Computed values

at 1064 nm, r2SCAN carried to HSE06's gap by Miller's rule gives LiAlS2 (Pna21) (wavelength: 1064) a largest phase-matchable effective SHG coefficient at 1064 nm of 0.00 pm/V, a nonlinear optical figure of merit d²/n³ for phase matching at 1064 nm of 0.00 pm²/V², a powder SHG coefficient at 1064 nm of 1.56 pm/V and a max. d_SHG (all polarizations parallel, λ = 1064 nm) of 1.95 pm/V.